Computed values

r2SCAN gives Mg3HgO4 (C2/m) a hole conductivity effective mass (directional harmonic mean) of 1.224 m₀.

r2SCAN gives Zr3MoW2Si3 (No. 38) (remark: doubtful) an EPC constant λ of 1.060 and a mean free path of electrons at room temperature of 1.315 nm.

HSE06 + spin-orbit coupling predicts that positive charge carriers (holes) in MgCdS2 (No. 160) has a Seebeck coefficient at 900 K and a carrier concentration of 1e+18 cm⁻³ of 737 μV K⁻¹, a Seebeck coefficient at 900 K and a carrier concentration of 1e+19 cm⁻³ of 539 μV K⁻¹, a Seebeck coefficient at 900 K and a carrier concentration of 1e+20 cm⁻³ of 342 μV K⁻¹ and a Seebeck coefficient at 900 K and a carrier concentration of 1e+21 cm⁻³ of 160 μV K⁻¹.

HSE06 gives Bi2CdGeO6 (Pbcn) a computed VBM–CBM gap of 3.16 eV.

r2SCAN-L predicts that Re3Sn (No. 223) has an E_form of 0.66 eV per atom.

r2SCAN+rVV10 gives Ag2In2TeSe3 (No. 5) an ω_max of 223 1/cm, a highest zone-center longitudinal optical phonon frequency of 223 1/cm, an average phonon frequency ⟨ω⟩ of 117 1/cm, a Debye temperature from the mean phonon frequency of 225 K, a largest phonon DOS gap of 15 1/cm and a vibrational zero-point energy of 21.8 meV per atom.

r2SCAN predicts that substitutional Fe on the Co site (Fe_Co) in RhCoAl2 (No. 225) (1 in 8) has a density of states N(E) averaged over approximately E_F ± 0.4 eV of 0.302 states/eV per atom.

r2SCAN+U gives Fe3Cr2Si3O12 (No. 9) a nearest-neighbour Si–O distance of 1.64 angstrom, a nearest-neighbour Cr–O distance of 1.96 angstrom and a nearest-neighbour Fe–O distance of 2.21 angstrom.

r2SCAN predicts that the Co2VAl (111) surface (No. 225) (top layer Co, then Al and, on the other side, top layer V, then Co) has an avg. surface energy γ_s of 3.14 J m⁻² and an average tensile surface stress (τ_11 + τ_22)/2 of 2.0 N/m.

r2SCAN predicts that Y166 (No. 191) has an average Y Bader charge of 1.57 e, an average Mn Bader charge of 0.31 e and an average Sn Bader charge of -0.57 e.

r2SCAN predicts that Tb2Ni2In (No. 65) has an E_form of -0.56 eV per atom.

r2SCAN gives Nb2RhPt6 (No. 12) a ρλ along the worst axis of 21.2 ×10⁻¹⁶ Ω m².

r2SCAN predicts that Ni2Ge (P63/mmc) has an average Ni Bader charge of -0.08 e and an average Ge Bader charge of 0.16 e.

r2SCAN with HSE06 band edges predicts that substitutional Cl on the S site (Cl_S) in ZnP2S6 (No. 15) (site 8f at 0.11 0.09 0.59) has a free-to-bound emission linewidth at room temperature (electron capture in charge state 0) of 0.54 eV.

r2SCAN+U gives La2FeGaO6 (P21/c) (at 300 K) a median phonon mean free path for heat conduction of 60 nm, a thermal-conductivity-weighted median phonon group velocity of 3.1 km/s and a median relaxation time of heat-carrying phonons of 13 ps.

r2SCAN+rVV10 predicts that Cs2PSe5 (P-1) has a stiffness matrix element C44 of 9.2 GPa, a stiffness matrix element C55 of 6.6 GPa, a stiffness matrix element C66 of 5.0 GPa, a stiffness matrix element C14 of -1.0 GPa, a stiffness matrix element C15 of 0.7 GPa and a stiffness matrix element C16 of -0.4 GPa.